First-principles data

- BaHNSr [No. 8]: r2SCAN meta-GGA unit-cell volume (Z = 6) 510.2 Å³
- Br6GePbTl2 [No. 146]: DFT (PBEsol) unit cell volume (hexagonal axes) 1035 Å³, number of atoms in the cell 30, volume per atom 34.50 Å³
- K3CrO4 (potassium hypochromate) [No. 121]: DFT (PBE) cell volume (16 atoms) 305.6 Å³
- Mn3O6Se [No. 146]: PET-OMat-S (machine-learned potential) conventional cell volume (hexagonal axes) 352.1 Å³, number of atoms in the cell 30, volume per atom 11.74 Å³
- perovskite CaMoO3: r2SCAN+U+rVV10 volume of the unit cell 237.8 Å³, number of formula units Z 4
- Al3FeY2 [No. 166]: r2SCAN meta-GGA volume of the conventional unit cell (hexagonal axes) 349.9 Å³, number of atoms in the cell 18, volume per atom 19.44 Å³
- Mo2SiTaW2 [No. 139]: DFT-LDA volume of the unit cell (Z = 4) 360.6 Å³
- W2N3Cl3 [Pm]: rev-vdW-DF2 volume of the unit cell (Z = 1) 134.6 Å³, volume per atom 16.82 Å³
- Cl2O4SSe [No. 1]: rev-vdW-DF2 unit-cell volume (8 atoms) 168.2 Å³
- CoGa2 [No. 70]: r2SCAN meta-GGA cell volume V (Z = 16) 673.5 Å³
- ReW3 [No. 225]: r2SCAN meta-GGA volume of the conventional unit cell (Z = 4) 249.9 Å³, volume per atom 15.62 Å³
- YSe2 [P4/nmm]: r2SCAN meta-GGA conventional cell volume (Z = 2) 137.6 Å³